Simulation summary

AuHg₄ (I4/m) by r²SCAN+SOC -> cell volume V (10 atoms) 236.1 Å³
Rh₂Ga₅ (C2/c) by DFT-PBEsol -> unit cell volume 437.3 Å³, number of formula units Z 4
AgCrF₇ (Pnma) by DFT (r2SCAN) -> unit cell volume 524.5 Å³, number of formula units Z 4
KNa₂CuO₂ (I4/mmm) by r²SCAN+rVV10 -> cell volume 191.3 Å³, number of formula units Z 2